Computed values

FeTi2O5 [Cmcm], at 600 K / r²SCAN+U / percentage ratio of third-order to harmonic forces under classical thermal sampling: 20 / percentage of the inverse lifetime of heat-carrying phonons due to four-phonon collisions: 16 / wave-like tunneling share of κ<sub>L</sub> in percent: 24
Sm<sub>2</sub>O<sub>2</sub>S (samarium oxysulfide) [P-3m1], T/K = 300 / r²SCAN / percentage ratio of third-order to harmonic forces under classical thermal sampling: 15 / percentage of the inverse lifetime of heat-carrying phonons due to four-phonon collisions: 4 / wave-like tunneling share of κ<sub>L</sub> in percent: 1